rev-vdW-DF2 gives Ni7Ag [Fm-3m] (on the lattice of Pd7Ag) a calculated band gap of 0.0 eV.

r²SCAN predicts that Y$_3$PdZn$_2$ [P$\bar{3}$m1, #164] has an elastic stiffness constant C$_{11}$ of 127 GPa, an elastic stiffness constant C$_{12}$ of 53.1 GPa, an elastic stiffness constant C$_{13}$ of 46.4 GPa, an elastic stiffness constant C$_{33}$ of 129 GPa, an elastic stiffness constant C$_{44}$ of 34.0 GPa and an elastic stiffness constant C$_{14}$ of 4.0 GPa.

PBEsol gives Cd2HgZnSe4 [Amm2] a bulk elastic modulus of 54 GPa.

PBEsol predicts that A15 Zr$_3$Au [Pm$\bar{3}$n, #223] has an enthalpy of formation of -0.4 eV per atom.

r2SCAN+rVV10 gives C$_{14}$H$_{20}$CoCuN$_4$O$_{12}$ [P$\bar{1}$, #2] an E_above_hull of 202 meV atom⁻¹, a crystal binding energy relative to isolated atoms of 4.72 eV per atom and a mass per unit volume of 2.01 g/cc.

r²SCAN gives Yb$_2$Ni$_7$ [R$\bar{3}$m, #166] a volume magnetization μ$_{0M}$ of 0.31 T and an electron spin polarisation at ε$_F$ of -76 %.

HSE06 with independent particles predicts that BiGaO3 [Pcca] has an Abbe number ν$_d$ calculated with HSE06 bands of 24.4, an electronic dielectric constant ε$_∞$ (HSE06, IPA) of 4.35 and an optical absorption coefficient at 248 nm (HSE06 bands) of 21.32 per μm.

r²SCAN gives Hf$_3$Co$_2$NiGa$_3$ [P$\bar{6}$2m, #189] a shear modulus μ of 83.1 GPa, a Young's modulus (Y) of 213 GPa, a Poisson ratio (ν) of 0.28, a mass per unit volume of 11.3 g/cc, a bulk modulus B of 160 GPa and a universal elastic anisotropy index of 1.0.